- Cd2O5U (C2/c): r²SCAN mean on-site interatomic force constant (IFC) for Cd 130 N/m, mean on-site interatomic force constant (IFC) for U 613 N/m, mean on-site interatomic force constant (IFC) for O 159 N/m
- PdSc6Zn5 (Cmmm): r²SCAN ρλ along the worst axis 21.6 ×10⁻¹⁶ Ω m²
- neptunium diantimonide (NpSb2) (Cmce): r2SCAN+rVV10 Sb–Sb nearest-neighbor distance 2.86 Å, nearest-neighbour bond length d(Np–Sb) 3.14 Å
- (CH3NH3)2HgCl4 (Cmce): HSE06+D3 V/N 13.0 Å3/atom